crystal & space group & theory & result \\
\hline
Sc2TaC2 & C2/c, monoclinic & PBEsol & cell volume V 283.9 Å³; number of formula units Z 4 \\
HgMgZnS2Se & Pm, monoclinic & HSE06 & cell volume V (Z = 2) 286.7 Å³ \\
Sc6Te4S & C2/m, monoclinic & PBEsol & cell volume V 530.1 Å³; number of formula units Z 2 \\
RbNbSe3 & Cmc21, orthorhombic & r2SCAN+rVV10 & cell volume V (Z = 4) 566.6 Å³ \\